Calculated properties

NiAu$_2$(CN)$_8$·8H$_2$O (space group P$\bar{1}$, #2) / r²SCAN+rVV10 / 24 component of the elastic stiffness tensor in Voigt notation 2.3 GPa / 25 component of the elastic stiffness tensor in Voigt notation -1.1 GPa / 26 component of the elastic stiffness tensor in Voigt notation 2.3 GPa / 34 component of the elastic stiffness tensor in Voigt notation -1.7 GPa / 35 component of the elastic stiffness tensor in Voigt notation 18.6 GPa / 36 component of the elastic stiffness tensor in Voigt notation -0.6 GPa
Y$_4$Ru$_3$Pt (space group P4/mmm, #123) / r2SCAN / enthalpy of formation -0.57 eV per atom
La$_2$Ag$_6$Al$_9$ (space group P6/mmm, #191) / r2SCAN / Re(ε) at 633 nm -6.2 / imaginary dielectric function ε$_2$(633 nm) 24
Sr$_6$Se$_5$S (space group C2/m, #12) / r²SCAN+rVV10 / mean Bader atomic volume of strontium 19.4 Å^3 / mean Bader atomic volume of selenium 40.9 Å^3 / mean Bader atomic volume of sulfur 37.4 Å^3
Pt3GaO8 (space group R-3m) / r²SCAN+rVV10 / vibrational free energy at 50 K 73 meV atom⁻¹ / vibrational free energy at 100 K 72 meV atom⁻¹ / vibrational free energy at 200 K 64 meV atom⁻¹ / vibrational free energy at 298 K 49 meV atom⁻¹ / vibrational free energy at 600 K -30 meV atom⁻¹ / vibrational free energy at 1000 K -190 meV atom⁻¹
V (space group Im-3m), +2% biaxial strain in the (111) plane / AM05 / density of states within about 0.2 eV of the Fermi energy 1.683 states/eV per atom / average Fermi velocity 4.122 10⁵ m/s / energy relative to the unstrained structure -0.121 meV atom⁻¹ / mean in-plane stress σ$_∥$ (positive = tensile) 0.532 GPa
Fr$_3$TcO$_4$ (space group Pmn2$_1$, #31) / r²SCAN+rVV10 / enthalpy of formation -1.67 eV per atom
BaCa$_3$Ir$_2$Ag$_2$N$_2$ (space group Fmmm, #69) / rev-vdW-DF2 / density of states within about 0.4 eV of the Fermi energy 0.385 states/eV per atom
Ti3VC2 (space group R-3m), on the lattice of Ti3TaC2 / PBEsol / electrical resistivity at 300 K 50.2 μΩ cm
Li$_2$V(PO$_4$)F$_2$ (space group Pna2$_1$, #33), element: Li / r²SCAN+U / average binding energy of lithium to the host lattice 4.27 eV / average voltage for full Li extraction 4.27 V / volume change upon lithium uptake relative to the lithium-free structure 3.1 % / energy above competing phases after complete Li removal 87 meV atom⁻¹ / cathode specific energy vs. Li metal 1158 Wh/kg
Hf$_3$NbPd$_2$ (space group P4mm, #99) / PBEsol / density of states within about 0.2 eV of the Fermi energy 0.646 states/eV per atom / polycrystalline shear modulus in the Voigt-Reuss-Hill approximation 51.86 GPa / Young's modulus (Voigt–Reuss–Hill average) 140.2 GPa / stiffness matrix element C11 235.9 GPa / stiffness matrix element C12 97.95 GPa / stiffness matrix element C13 144.7 GPa
MgCu$_2$ZnGa$_2$ (space group P$\bar{3}$m1, #164) / r2SCAN / ρ$_{0λ}$ along c 8.892 10⁻¹⁶ Ω m²
Au, +3% strain applied along the [001] axis / r2SCAN / D$_{calc}$ 18.61 g cm⁻³ / average distance from each atom to its closest neighbor 2.877 Å / minimum first-shell distance around Au 2.877 Å / distance from gold to the furthest atom in its first coordination sphere 2.941 Å / mean ε$_{trans}$ -1.320 % [measured: unstrained Au (Fm-3m): density 19.3 g/cm³ (pure)]
RhSn (space group P63/mmc), on the lattice of RhBi / PET-OMAD-S (machine-learned potential) / minimum optical phonon frequency ω$_{min}$ at the Γ point (imaginary modes negative) 103.8 1/cm
Ba2Mg4AlGe3 (space group P-4m2) / r2SCAN / mean interband ε″ (800–2500 nm) 11
Ti$_2$AlN on an α-Ga$_2$O$_3$(0001) substrate / r2SCAN / areal energy density of the interface -4.22 J/m^2
Sr$_2$Zn$_{17}$ (space group R$\bar{3}$m, #166) / r2SCAN / interband ε$_2$ at 3 eV 13 / interband ε$_2$ at 5 eV 3.5
Sc$_4$GaAlN$_2$ (space group P$\bar{6}$m2, #187) / r2SCAN / scandium 3d density of states at the Fermi energy per eV per scandium atom 0.82 / gallium 4s density of states at the Fermi energy per eV per gallium atom 0.032 / gallium 4p density of states at the Fermi energy per eV per gallium atom 0.33 / aluminum 3p density of states at the Fermi energy per eV per aluminum atom 0.32 / nitrogen 2p density of states at the Fermi energy per eV per nitrogen atom 0.025
Y4Rh3Au (space group P4/mmm), neutral Y vacancy (14-fold site), 32-atom cell / r2SCAN / density of states within about 0.4 eV of the Fermi energy 0.532 states/eV per atom
a-Hf-Sc-La-O (cation ratio Hf:Sc:La = 63:32:5) / r²SCAN with HSE06's shift (remark: a learned potential made the glass) / theoretical Tauc bandgap E$_g$ 5.497 eV / n(633 nm) 2.088
TaW3Ir4Pt4 (space group C2/m), (010) surface / r2SCAN / E$_{surf}$ 2.72 J/m^2
cubic Rb2GeF6 (space group Fm-3m) / r2SCAN / per-axis rms displacement of Rb atoms from equilibrium at 0 K 0.054 Å / per-axis rms displacement of Ge atoms from equilibrium at 0 K 0.044 Å / per-axis rms displacement of F atoms from equilibrium at 0 K 0.072 Å
UCo$_3$ (space group R$\bar{3}$m, #166) / r2SCAN / D$_{calc}$ 12.47 g cm⁻³ / cohesive energy 4.98 eV per atom / DOS at the Fermi level 1.06 per eV per atom
NdMg$_2$(111) [Fd$\bar{3}$m] on PtSi(100) [Pnma] / r²SCAN+rVV10 / ideal work of separation (W$_{sep}$) 3.27 J/m^2 / minimum atom–atom distance between film and substrate 2.64 Å / contact potential V$_c$ -1.83 eV